Calculated properties

| Crystal | Space group | Theory | Result |
|---|---|---|---|
| luzonite Al0.25Ga0.75As | P-43m | revTPSS | volume of the conventional unit cell 182.7 Å³; number of atoms in the cell 8; volume per atom 22.84 Å³ |
| Ba3Zn2As2O2 | C2/m | r²SCAN | volume of the unit cell 403.4 Å³; number of atoms in the cell 18 |
| AlGeTe | R-3m | r2SCAN+D4 | conventional cell volume (hexagonal axes, Z = 6) 510.3 Å³ |
| TcNi | P4/mmm | r²SCAN | volume of the unit cell 24.53 Å³; number of atoms in the cell 2 |
| Ca3MgTi4O12 | Pm | BEEF-vdW | unit cell volume (20 atoms) 229.0 Å³ |
| Ru5TiSi4 | P4/mmm | GGA-PBEsol | cell volume 126.8 Å³; number of atoms in the cell 10; volume per atom 12.68 Å³ |
| HfTaNbN3 | P3m1 | WC | unit-cell volume (Z = 1) 65.30 Å³ |
| RuAl | P4/mmm | SOGGA | cell volume (Z = 1) 26.22 Å³; volume per atom 13.11 Å³ |